Within r²SCAN+rVV10 with HSE06 band edges, As<sub>Ga</sub> in As<sub>4</sub>Ga<sub>3</sub>In [P-43m] is found to have a no. of unpaired electrons for defect charge +2 of 0.00, a no. of unpaired electrons for defect charge +1 of 1 and a no. of unpaired electrons for defect charge 0 of 0.00.
AlMo<sub>2</sub>Nb [Ama2] was studied in DFT-r2SCAN, where its second-largest principal plasma energy ħω_p as a fraction of the largest equals 0.97, its solar absorptance of a flat surface equals 38 %, its visible light transmittance of a film 10 nm thick equals 16 %, its −ε<sub>1</sub>/ε<sub>2</sub> at 633 nm equals 0.00, its power reflection coefficient at 633 nm equals 57 % and its polarization contrast in reflectance at 633 nm equals 1 points.
Zn<sub>Pd</sub> in O<sub>5</sub>PdSr<sub>2</sub>Zn [Cmc2<sub>1</sub>] was studied in DFT-HSE06 (remark: further charges may be stable), where its (0/−) charge transition level above the VBM equals 0.64 eV, its (0/−) charge transition level below the CBM equals 1.28 eV, its (−/2−) charge transition level above the VBM equals 0.73 eV and its (−/2−) charge transition level below the CBM equals 1.19 eV.
Al<sub>2</sub>CrRh<sub>4</sub>Sc [P4/mmm] was studied in DFT-r2SCAN, where its average Bader charge of Sc equals 1.58 e, its average Bader charge of Cr equals 0.95 e, its average Bader charge of Rh equals -1.52 e and its average Bader charge of Al equals 1.77 e.